First-principles data

Calculations on the a-Al<sub>0.6</sub>Ca<sub>0.4</sub>O<sub>1.3</sub>/GaN heterojunction with dielectric-dependent PBE0 (remark: a learned potential made the glass) yield a theoretical energy gap of the insulator of 6.52 eV.
With dielectric-dependent PBE0, we obtain for the a-Si<sub>0.8</sub>Ti<sub>0.2</sub>O<sub>1.71</sub>N<sub>0.19</sub>/GaSb heterojunction (remark: a learned potential made the glass; this method failed its lab check) a theoretical energy gap of the insulator of 6.873 eV.